DFT results

Be3PdPt2 [#164] by r2SCAN meta-GGA => energy above hull 2 meV/atom, cohesive energy 5.19 eV/atom, states at Fermi level 0.41 per eV per atom, unenhanced Sommerfeld coefficient 5.82 mJ/(mol K²), density 12.86 g/cm³, formation energy with spin-orbit coupling -0.699 eV/atom
C2CdSnTi4 [#187] by PBEsol+DMFT => electronic heat capacity coefficient γ 7.368 mJ/(mol K²)
Mg11Y [#141] by r2SCAN meta-GGA => energy above hull 52 meV/atom, cohesive energy 1.89 eV/atom, states at Fermi level 0.36 per eV per atom, unenhanced Sommerfeld coefficient 10.2 mJ/(mol K²), density 2.07 g/cm³
CaMg4 [#71] by r2SCAN meta-GGA => energy above hull 64 meV/atom, cohesive energy 1.80 eV/atom, states at Fermi level 0.55 per eV per atom, unenhanced Sommerfeld coefficient 6.45 mJ/(mol K²), density 1.73 g/cm³
AlRh3Ti2 [#164] by r2SCAN meta-GGA => energy above hull 33 meV/atom, cohesive energy 5.84 eV/atom, states at Fermi level 0.79 per eV per atom, unenhanced Sommerfeld coefficient 11.16 mJ/(mol K²), density 8.37 g/cm³
ScPt4Al3 [R-3m] by r2SCAN meta-GGA => energy above hull 90 meV/atom, cohesive energy 5.81 eV/atom, states at Fermi level 0.26 per eV per atom, unenhanced Sommerfeld coefficient 4.88 mJ/(mol K²), density 12.02 g/cm³, formation energy with spin-orbit coupling -1.090 eV/atom
IrPd [#187] by PET-OMAD-S (machine-learned potential) => lowest optical phonon at the zone centre (negative if imaginary) 101.0 cm⁻¹, mean linear thermal expansion coefficient at 300 K 7.950 10⁻⁶/K, thermal expansion coefficient across the c axis at 300 K 2.024 10⁻⁶/K, thermal expansion coefficient along the c axis at 300 K 19.80 10⁻⁶/K, mean Grüneisen parameter at 300 K 2.439, heat capacity at constant pressure at 300 K 48.64 J/(mol K)
NiPt6Ti [#123], double counting: fixed, bands: r2scan, kelvin: 600 by r²SCAN+DMFT at 600 K with a fixed double counting => magnetic ions' share of the states at the poorer edge of the gap by DMFT, taken as 0 if there is no gap or a wide band sets it 0.00 %, electronic heat capacity coefficient by DMFT 26.16 mJ/(mol K²)
PtRh7 [#225] by r2SCAN meta-GGA => energy above hull 7 meV/atom, cohesive energy 5.48 eV/atom, states at Fermi level 1.31 per eV per atom, unenhanced Sommerfeld coefficient 24.72 mJ/(mol K²), density 13.66 g/cm³, formation energy with spin-orbit coupling -0.010 eV/atom
Rh3ScY2 [#123] by r2SCAN meta-GGA => energy above hull 25 meV/atom, cohesive energy 5.68 eV/atom, states at Fermi level 0.39 per eV per atom, unenhanced Sommerfeld coefficient 5.52 mJ/(mol K²), density 7.83 g/cm³
Zr3TiC2Ga2 [P3m1] by PBEsol+DMFT => electronic heat capacity coefficient γ 6.768 mJ/(mol K²)
KMnNaO2 [#66] by r²SCAN+U => isochoric heat capacity (50 K) 24.5 J/(mol K), isochoric heat capacity (100 K) 59.0 J/(mol K), isochoric heat capacity (200 K) 95.0 J/(mol K), isochoric heat capacity (298 K) 109.0 J/(mol K), isochoric heat capacity (600 K) 120.5 J/(mol K), isochoric heat capacity (1000 K) 123.0 J/(mol K)